Computed values

| Crystal | Space group | Method | Remark | Result |
|---|---|---|---|---|
| δ-CsPbI<sub>3</sub> | Pnma, no. 62 | r2SCAN+D3 | - | unit cell volume (Z = 4) 901.6 Å³; volume per atom 45.08 Å³ |
| Mg12O11(O2) | Cmme | r2SCAN | - | unit cell volume (100 atoms) 940.0 Å³; volume per atom 9.400 Å³ |
| C16H12Te2 | P21 | r2SCAN+D3(BJ)-ATM | - | cell volume V 716.0 Å³; number of atoms in the cell 60; volume per atom 11.93 Å³ |
| Ca2Ru2Zn | Immm | HSE06 | - | unit cell volume 207.9 Å³; number of atoms in the cell 10; volume per atom 20.79 Å³ |
| Fe<sub>5</sub>Co<sub>6</sub>Al | Immm, no. 71 | r2SCAN | - | unit cell volume 274.1 Å³; number of atoms in the cell 24 |
| MnCu<sub>4</sub>ZnIn<sub>2</sub> | P4/mmm, no. 123 | MACE-MPA-0 (machine-learned potential) | doubtful: it relaxed to a cell whose proportions differ from the given one's by over 8% | conventional cell volume 120.8 Å³; number of atoms in the cell 8 |
| GaBN2 | P3m1 | PET-OMAD-S (machine-learned potential) | - | conventional cell volume (4 atoms) 34.33 Å³ |
| Sr<sub>2</sub>HfSnO<sub>6</sub> | P4/mmm, no. 123 | r2SCAN | - | unit cell volume (10 atoms) 136.5 Å³; volume per atom 13.65 Å³ |